First-principles data

[r2SCAN+rVV10] trigonal SnSbAs (No. 156): shortest Sn–As distance = 2.86 angstrom, shortest Sb–As distance = 2.93 angstrom